Computed values

Formula & Symmetry & System & Theory & Theoretical E$_{g}$^dir [eV] \\
\hline
cadmium zinc telluride (Cd$_{2}$ZnTe$_{3}$) & P3m1 & biaxially strained by +0.5% in the (0001) plane & B3LYP & 1.719 \\
Li2O & Fm-3m & - & GW (G0W0 from PBE) & 7.897 \\
Ga2AlP3 & Cm & Cm order with 39% unlike pairs & PBEsol+D3(BJ) & 1.548 \\
SrZrSi$_{2}$O$_{7}$ & C2 & biaxially strained by +2% in the (001) plane & HSEsol & 6.195 \\